First-principles data

crystal, space group, theory, E_hull [meV per atom], atomisation energy per atom [eV atom⁻¹], electronic DOS g(E_F) [per eV per atom], unrenormalised electronic heat capacity coefficient [mJ/(mol K²)], mass per unit volume [g cm⁻³], SOC-corrected formation energy [eV atom⁻¹]
ZnZrHf₄, "P4/mmm, No. 123", r2SCAN, 49, 5.49, 1.10, 15.60, 11.39, -0.062